Computed values

r2SCAN+rVV10 predicts that Ge₇As₇P₂₄ (space group P1̄, No. 2) has an atomic volume of 22 Å³ per atom. GGA-PBEsol gives NaAgI₆ (space group P1̄, No. 2) ((001) biaxial strain, ε = -0.75%) an atomic volume of 41 Å³ per atom. PET-OMat-S (machine-learned potential) gives ordered Ba₁.₅Sr₀.₅GeO₄ (space group Amm2, No. 38) an atomic volume of 15 Å³ per atom. r²SCAN gives RaGaAlO₄ (space group P321, No. 150) an atomic volume of 16 Å³ per atom.